Calculations on the strontium zinc fluoride Sr4Zn3F14 (#189) with DFT (r2SCAN) (remark: signs depend on the cell's orientation) yield a Pockels coefficient r11 of -0.41 pm/V.